Computed values

When Bi1 La3 S2 in P-3m1, No. 164 is calculated with r2SCAN+rVV10, the unit cell volume is 171.7 Å³ and the number of atoms in the cell is 6.
We ran LAK on Al3GaSb4 in P-43m and found that its unit cell volume (8 atoms) is 245.9 Å³.